Computed values

We ran r2SCAN+rVV10 on CLa$_5$Se$_4$ in I4 and found that its energy above hull is 21 meV/atom, its cohesive energy is 5.83 eV/atom, its states at Fermi level is 0.47 per eV per atom, its unenhanced Sommerfeld coefficient is 11.1 mJ/(mol K²) and its density is 6.33 g/cm³.
We ran r²SCAN on ScMgAu2Zn2 in P-3m1 and found that its energy above hull is 5 meV/atom, its cohesive energy is 3.14 eV/atom, its states at Fermi level is 0.46 per eV per atom, its unenhanced Sommerfeld coefficient is 6.48 mJ/(mol K²), its density is 9.39 g/cm³ and its formation energy with spin-orbit coupling is -0.572 eV/atom.
We ran r²SCAN on In$_4$MgPd$_{15}$ in P4/mmm and found that its energy above hull is 28 meV/atom, its cohesive energy is 4.11 eV/atom, its states at Fermi level is 0.77 per eV per atom, its unenhanced Sommerfeld coefficient is 36.4 mJ/(mol K²) and its density is 10.91 g/cm³.
We ran r²SCAN on Hf$_2$RhZr$_3$ in Cmmm and found that its energy above hull is 68 meV/atom, its cohesive energy is 6.14 eV/atom, its states at Fermi level is 1.01 per eV per atom, its unenhanced Sommerfeld coefficient is 14.28 mJ/(mol K²), its density is 9.68 g/cm³ and its formation energy with spin-orbit coupling is -0.267 eV/atom.